Calculated properties

MgHfBi (P4/nmm); PET-OMat-S (machine-learned potential); cell volume V 147.3 Å³; number of atoms in the cell 6
Si2As2O (Cmc21); LAK; volume of the conventional unit cell (Z = 4) 424.3 Å³
C8H26Al2N4 (P-1); r²SCAN+D3(BJ) (remark: doubtful: the cell isn't fully relaxed); unit cell volume 326.7 Å³; number of formula units Z 1
Ca2PtTl (Fm-3m); DFT-r2SCAN; volume of the unit cell 385.8 Å³; number of formula units Z 4
Sm4GaSbS9 (Aea2); rVV10; unit cell volume 2819 Å³; number of atoms in the cell 120
TiZrBa2O6 (P4/mmm); PET-MAD-S 1.6 (machine-learned potential); cell volume 137.7 Å³; number of formula units Z 1; volume per atom 13.77 Å³
Ta9Ir (C2/m); SevenNet-l3i5 (machine-learned potential); cell volume V (Z = 2) 358.8 Å³
MgO2 (Pa-3); r²SCAN+rVV10; conventional cell volume (Z = 4) 112.0 Å³
germanium(IV) selenide (P41212); PET-MAD-S 1.6 (machine-learned potential); unit-cell volume 330.7 Å³; number of formula units Z 4
Na2Dy2O9P2 (I-42m); DFT-r2SCAN; conventional cell volume (30 atoms) 366.0 Å³
AlNdCaO4 (I4mm); DFT-HSE06; conventional cell volume 163.7 Å³; number of formula units Z 2; volume per atom 11.69 Å³
dirubidium trimolybdate (C2/c); DFT-r2SCAN; unit cell volume 1059 Å³; number of formula units Z 4; volume per atom 17.65 Å³
VMnO3 (R3c); DFT-PBE; volume of the unit cell (hexagonal axes) 300.9 Å³; number of atoms in the cell 30; volume per atom 10.03 Å³
silver subfluoride (Ag2F); PET-MAD-S 1.6 (machine-learned potential); cell volume V 44.51 Å³; number of formula units Z 1
alpha-calcium silicon nitride; BLYP; cell volume V (64 atoms) 809.6 Å³
Ga3AlIn2P6 (P1); SOGGA11; unit cell volume (Z = 1) 266.0 Å³